First-principles data

* Ba$_{2}$GaNbO$_{6}$ [Fm$\bar{3}$m, #225], oxygen interstitial ($\mathrm{O_{i}}$), under the most favorable growth conditions for the defect: r2SCAN with HSE06 band edges (remark: further charges may be stable) formation energy ΔE$_{f}$ with the Fermi level at the center of the bandgap 3.21 eV
* La2MgPtO6 [P21/c], (111) surface, ending in O over 3 O: r²SCAN vertical relaxation of surface oxygen (negative towards the centre of the slab) -0.19 angstrom
* P63/mmc Cd(0001) on Immm Sr2PdO3(001): r2SCAN+rVV10 (remark: this method failed a lab check: work of separation) interface separation energy 0.69 J m-2
* Na$_{4}$LaSc$_{3}$Se$_{8}$ [R$\bar{3}$m, #166]: r²SCAN formation energy relative to the convex hull 31 meV per atom, cohesive energy of the solid 4.39 eV atom⁻¹, mass per unit volume 4.23 g/cm3
* SnF$_{4}$ [I$\bar{4}$3m, #217], at 6 GPa: PET-OMat-S+D3(BJ) (machine-learned potential) lowest Γ-point phonon frequency excluding acoustic modes (imaginary reported as negative) -127.4 cm-1
* Sc$_{2}$CoCuIn$_{4}$ [Amm2, #38]: r²SCAN formation energy from the elements -0.30 eV atom⁻¹
* Ag$_{5}$MgSbO$_{6}$ [P$\bar{3}$1c, #163]: r²SCAN Ag 4d electron count per atom (filled states) 9.8, normalized first moment of the occupied Ag 4d projected density of states about the VBM -3.29 eV, Sb 5s electron count per atom (filled states) 0.7, normalized first moment of the occupied Sb 5s projected density of states about the VBM -8.85 eV, Sb 5p electron count per atom (filled states) 1.1, normalized first moment of the occupied Sb 5p projected density of states about the VBM -5.49 eV
* Ba$_{5}$Al$_{5}$Sn [P$\bar{6}$m2, #187], gallium substituting for aluminum ($\mathrm{Ga_{Al}}$) (4-fold site), substituted fraction x = 1/20: r²SCAN substitution energy -0.32 eV
* CsNaMnS$_{3}$ [Cmcm, #63]: r2SCAN+rVV10 degree of transport spin polarisation 100 %
* In2Al5As4P3 [R3m], +0.5% biaxial strain in the (0001) plane: GGA-PBEsol (remark: without LO-TO splitting) ω$_{max}$(Γ) 439 cm-1
* orthorhombic lead chloride (001)/orthorhombic barium disilicate (100) junction: r2SCAN+rVV10 interface separation energy 0.652 J m-2, shortest interatomic distance across the interface 2.47 angstrom, interface dipole potential 1.30 eV
* α-LaS2 [P21/c], holes: r2SCAN + SOC (remark: The undoped crystal's own electrons and holes change the coefficient by 10 μV/K or more up to 10¹⁸ per cm³ at 900 K, and the second set's often at heavier doping and lower temperature too. Those values hang on the gap, and on giving electrons and holes the same relaxation time. r2SCAN usually makes a gap too narrow. HSE06 gives these bands a gap of 1.33 eV) Seebeck coefficient α for a doping density of 1e+18/cm³ at 300 K 586 uV/K, Seebeck coefficient α for a doping density of 1e+19/cm³ at 300 K 389 uV/K, Seebeck coefficient α for a doping density of 1e+20/cm³ at 300 K 198 uV/K, Seebeck coefficient α for a doping density of 1e+21/cm³ at 300 K 40 uV/K
* Zr$_{6}$PtBi$_{2}$ [P$\bar{6}$2m, #189]: r²SCAN density of states at the Fermi level 0.63 per eV per atom
* La$_{2}$Mg$_{15}$Zn$_{2}$ [R$\bar{3}$m, #166]: r²SCAN unscreened plasma energy of the conduction electrons 3.01 eV, smallest principal Drude plasma energy ħω_p 2.92 eV, energy of the lowest-lying plasmon 10.72 eV, localised surface plasmon Q factor (−ε$_{1}$/ε$_{2}$) for 633 nm light 0.92, percentage of solar radiation absorbed by an opaque slab 28 %, T$_{vis}$ of a 10 nm film 21 %
* La$_{3}$ScO$_{6}$ [R$\bar{3}$, #148]: HSE theoretical minimum direct band gap 5.64 eV
* NbSeS [C2/m, #12]: PBEsol+DMFT long-time d-shell moment in the paramagnet (maximum over sites) 0.160 Bohr magnetons, maximum equal-time d-shell moment 1.694 Bohr magnetons, quasiparticle mass enhancement 1.118